DFT results

When Ba2AlNbO6 [P-3m1] is calculated with HSE06 hybrid DFT, the theoretical bandgap is 4.3 eV.
When BaCu₂Ge₂ [#139] (NM calculation) is calculated with r2SCAN meta-GGA, the crystal density is 6.78 g cm⁻³, the cohesive energy is 3.86 eV atom⁻¹ and the DOS(E_F) is 0.37 per eV per atom.
When α-titanium [#194] (under 15 GPa) is calculated with DFT (PBEsol) (remark: doubtful), the mean coefficient of linear thermal expansion at T = 300 K is 3.720 ppm/°C. In experiments on Ti (α, hcp, P63/mmc) at ambient pressure, the linear thermal expansion coefficient is 8.2 10⁻⁶/K (polycrystal, 293 to 573 K).
We ran DFT-LDA on ordered Hf₀.₇₅Zr₀.₂₅O₂ [#2] (remark: doubtful: it includes the strain energy of another functional's geometry) and found that its formation energy from the elements is -3.8 eV atom⁻¹.
We ran r2SCAN meta-GGA on Mg₃BN₃ (magnesium boronitride) [#176] and found that its crystal density is 2.96 g cm⁻³, its formation energy with respect to competing phases is 40 meV per atom and its cohesive energy is 4.68 eV atom⁻¹. In the lab, Mg3BN3 (hexagonal, Mg3BN3(I), low-pressure phase, P63/mmc) shows a density of 2.39 g/cm³.
When zeolitic SiGeO₄ (IZA code LAU) under 3 bar at 226 K (krypton as the only adsorbate) is calculated with PBE-D4, the guest diffusion barrier is 7.70 RT and the log10 of the Henry's law constant in mmol/(g bar) is 2.69.
We ran r2SCAN meta-GGA on GeMgNiRu [#216] and found that its crystal density is 8.11 g cm⁻³, its cohesive energy is 4.35 eV atom⁻¹ and its DOS(E_F) is 0.45 per eV per atom.
We ran DFT (PBEsol) on L12 Pd₃Sc [#221] and found that its incompressibility is 169 GPa.
We ran r2SCAN meta-GGA on KBi3O4I2 [Amm2] and found that its formation energy from the elements is -1.3 eV atom⁻¹.
We ran DFT-LDA on AlBNP [#156] (uniaxially strained by -1% along [11-20]) and found that its CBM effective mass is 0.42 mₑ.
We ran r2SCAN meta-GGA on Al₂Cu₂P₇Si₃ [#5] and found that its formation energy with respect to competing phases is 22 meV per atom and its DOS(E_F) is 0.40 per eV per atom.
When CdAs2 [I4122] (at 1 GPa) is calculated with DFT (PBEsol) (remark: doubtful: the gap is so narrow that the bands may be inverted), the CBM effective mass is 0.20 mₑ. Experiment gives CdAs2 (I4122) at ambient pressure an electron mass of 0.2 m_e.